Calculated properties

Ba2Mg4Cu2ZnCd in P4mm, #99 by AM05 (remark: doubtful) -> near-Fermi-level density of states (DOS, window half-width ≈ 0.4 eV) 0.606 states/eV per atom
MoB3 in R-3m, Ga substituting for B, 1 in 24 by LDA -> near-Fermi-level density of states (DOS, window half-width ≈ 0.4 eV) 0.142 states/eV per atom
LaRhSn3 in I4mm, neutral Sn vacancy (9-fold site), 25-atom cell by optB88-vdW -> near-Fermi-level density of states (DOS, window half-width ≈ 0.4 eV) 0.400 states/eV per atom
AuZnGe in F-43m, #216, mercury on the gold site, on 1 of 8 sublattice sites by r2SCAN -> near-Fermi-level density of states (DOS, window half-width ≈ 0.4 eV) 0.267 states/eV per atom
MoCu3RuNi3 in Pmm2, #25 by HSE06 -> near-Fermi-level density of states (DOS, window half-width ≈ 0.4 eV) 0.640 states/eV per atom
La4PoTe3 in Pm-3m, #221, neutral vacancy on the polonium sublattice, supercell of 32 atoms by r2SCAN -> near-Fermi-level density of states (DOS, window half-width ≈ 0.4 eV) 0.734 states/eV per atom
Pd3PtCu4 in Im-3m by r2SCAN -> near-Fermi-level density of states (DOS, window half-width ≈ 0.4 eV) 1.060 states/eV per atom
Sr2PtAuGa12 in I4/mmm, #139, +3% isotropic strain within the (100) plane by r2SCAN -> near-Fermi-level density of states (DOS, window half-width ≈ 0.4 eV) 0.281 states/eV per atom, total energy per atom referenced to zero strain 12.34 meV/atom, mean biaxial stress (tension positive) 3.276 GPa
V3Mo2Ru in P4/mmm, #123, nickel on the ruthenium site, on 1 of 4 sublattice sites by HISS -> near-Fermi-level density of states (DOS, window half-width ≈ 0.4 eV) 0.507 states/eV per atom
MoAl12 in Im-3, #204, nickel on the aluminum site, 8.33% Ni substitution by MS2 -> near-Fermi-level density of states (DOS, window half-width ≈ 0.4 eV) 0.479 states/eV per atom
Ti8GaC4 in I4/m, Zr substituting for Ti (site 2 of 2), 4.17% Zr by HSEsol -> near-Fermi-level density of states (DOS, window half-width ≈ 0.4 eV) 0.392 states/eV per atom
MoN in P63/mmc, Na substituting for Mo (site 1 of 2), 2.78% Na by MS-B86bl -> near-Fermi-level density of states (DOS, window half-width ≈ 0.4 eV) 0.380 states/eV per atom
Y6ZnAg in I4/mmm, #139 by r2SCAN -> near-Fermi-level density of states (DOS, window half-width ≈ 0.4 eV) 1.288 states/eV per atom, highest zone-center phonon frequency of the computed cell 150.3 cm-1, enthalpy of mixing ΔH_mix from the P4/mmm end members Y3Zn and Y3Ag 3.532 meV/atom
PtNi6AgAl8 in Cmmm, #65 by vdW-DF3-opt1 -> near-Fermi-level density of states (DOS, window half-width ≈ 0.4 eV) 0.368 states/eV per atom
Ba2Rh3PdSb4 in C222, #21 by PBEsol -> near-Fermi-level density of states (DOS, window half-width ≈ 0.4 eV) 0.635 states/eV per atom
V6MoFe in Pm-3 by PBEsol -> near-Fermi-level density of states (DOS, window half-width ≈ 0.4 eV) 1.093 states/eV per atom